Computed values

We ran r²SCAN with HSE06 band edges on a film of MoN on AlSb(001) (remark: this method failed a lab check: a barrier's change between two contacts on one III–V crystal; this method failed a lab check: a barrier's change between two nitrides or other such compounds on Si or Ge) and found that its φ_Bn is 0.87 eV and its φ_Bp is 0.71 eV.
When Ni(111) on LaScO3(100) (orthorhombic perovskite structure) is calculated with r²SCAN+rVV10 with HSE06 band edges, the φ_Bn is 2.74 eV.
We ran r²SCAN with HSE06 band edges on CoSi2 on Si(111) (remark: this method failed its lab check) and found that its φ_Bn is 0.45 eV and its φ_Bp is 0.67 eV. Experiment gives CoSi2 on Si a Schottky barrier for electrons of 0.67 eV (single crystal, film, (111) face, epitaxial, 8-fold type B interface) and a Schottky barrier for holes of 0.42 eV (single crystal, film, (110) face, epitaxial, 8-fold interface).
We ran r²SCAN+rVV10 with HSE06 band edges on the HfSiS(001) (P4/nmm)/AlInN2(100) (Pmc2_1) [wurtzite (11-20)] interface (remark: this method failed a lab check: a barrier's change between two metals on one substrate) and found that its φ_Bn is 1.69 eV and its φ_Bp is 0.827 eV.
We ran r²SCAN+rVV10 with HSE06 band edges on the Na(100) (Im-3m)/AgInO2(01-12) (R-3m) interface (remark: this method failed a lab check: a barrier's change between two metals on one substrate) and found that its φ_Bn is -0.236 eV and its φ_Bp is 1.85 eV.
We ran r²SCAN+rVV10 with HSE06 band edges on the Ag(110) (Fm-3m)/ScAlO3(100) (Pnma) interface (remark: this method failed a lab check: a barrier's change between two metals on one substrate) and found that its φ_Bn is 2.67 eV and its φ_Bp is 3.87 eV.
When Y3Si5 on Si(110), with segregated Zn is calculated with r²SCAN with HSE06 band edges (remark: this method failed its lab check), the φ_Bn is 0.50 eV and the φ_Bp is 0.62 eV.
We ran r²SCAN+rVV10 with HSE06 band edges on P4/mbm Hf3Ge2(110) on P2/c InNbO4(110) (remark: this method failed a lab check: a barrier's change between two metals on one substrate) and found that its φ_Bn is 0.469 eV and its φ_Bp is 4.40 eV.
When a film of TaC on c-BN(001) is calculated with r²SCAN with HSE06 band edges (remark: this method failed its lab check), the φ_Bn is 2.38 eV and the φ_Bp is 3.40 eV.
When the Ti5Te4(100) (I4/m)/AlInN2(010) (Pmc2_1) [wurtzite (10-10)] interface is calculated with r²SCAN+rVV10 with HSE06 band edges (remark: this method failed a lab check: a barrier's change between two metals on one substrate), the φ_Bn is 0.45 eV and the φ_Bp is 2.06 eV.
When interstitial oxygen segregated at the CoSi2(110)/Si(110) interface (1.59×10¹⁴ per cm²) is calculated with r2SCAN (remark: an idealized interface; this method failed its lab check), the electron Schottky barrier height is 0.32 eV and the Φ_Bp is 0.46 eV.
When the CaTiO3(001) (orthorhombic perovskite type)/Pt(111) interface is calculated with r²SCAN+rVV10 with HSE06 band edges, the φ_Bn is 0.84 eV.
We ran r²SCAN+rVV10 with HSE06 band edges on the Y2C(0001) (R-3m)/SrSb2O6(11-20) (P-31m) interface (remark: this method failed a lab check: a barrier's change between two metals on one substrate) and found that its φ_Bn is 0.30 eV and its φ_Bp is 4.55 eV.
We ran r²SCAN+rVV10 with HSE06 band edges on the CaSnO3(001) (orthorhombic perovskite type)/Pd(111) interface and found that its φ_Bn is 1.22 eV.
When P63/mmc Ta4AlC3(0001) on Pnma Sb2Se3(100) is calculated with r²SCAN+rVV10 with HSE06 band edges (remark: this method failed a lab check: a barrier's change between two metals on one substrate), the φ_Bn is 0.825 eV and the φ_Bp is 0.516 eV.
We ran r²SCAN+rVV10 with HSE06 band edges on the Ir(111) (Fm-3m)/ScN(100) (Fm-3m) interface (remark: this method failed a lab check: a barrier's change between two metals on one substrate) and found that its φ_Bn is 0.102 eV and its φ_Bp is 0.822 eV.
When a film of Rh2Si on Si(110), with interfacial S is calculated with r²SCAN with HSE06 band edges (remark: this method failed its lab check), the φ_Bn is 0.41 eV and the φ_Bp is 0.71 eV.
We ran r²SCAN with HSE06 band edges on TiCo2Ga on β-Ga2O3(100) (remark: this method failed its lab check) and found that its φ_Bn is 0.10 eV and its φ_Bp is 4.08 eV.
When the CoSn2(101) (I4/mcm)/InF3(10-14) (R-3c) interface is calculated with r²SCAN+rVV10 with HSE06 band edges (remark: this method failed a lab check: a barrier's change between two metals on one substrate), the φ_Bn is 1.33 eV and the φ_Bp is 5.11 eV.
We ran r²SCAN with HSE06 band edges on a film of Li on H-terminated diamond(001) (remark: this method failed its lab check) and found that its φ_Bn is 3.88 eV and its φ_Bp is 1.42 eV.
When the C(0001) (P6_3/mmc)/BaB2O4(11-20) (R3c) interface is calculated with r²SCAN+rVV10 with HSE06 band edges (remark: this method failed a lab check: a barrier's change between two metals on one substrate), the φ_Bn is 4.34 eV and the φ_Bp is 2.38 eV.
We ran r²SCAN+rVV10 with HSE06 band edges on the Au(110) (Fm-3m)/AlAs(110) (F-43m) interface (remark: this method failed a lab check: a barrier's change between two metals on one substrate) and found that its φ_Bn is 1.07 eV and its φ_Bp is 0.906 eV. As measured, Au on AlAs has a Schottky barrier for electrons of 1.2 eV (298 K, vacuum-cleaved surface, photoresponse) and a Schottky barrier for holes of 0.96 eV (p-type).
We ran r²SCAN with HSE06 band edges on a film of Hf2Si on Si(001), with interfacial La (remark: this method failed its lab check) and found that its φ_Bn is 0.25 eV and its φ_Bp is 0.87 eV.
When the BaPd(010) (Cmcm)/MgGeO3(110) (C2/c) interface is calculated with r²SCAN+rVV10 with HSE06 band edges (remark: this method failed a lab check: a barrier's change between two metals on one substrate), the φ_Bn is 0.09 eV and the φ_Bp is 4.49 eV.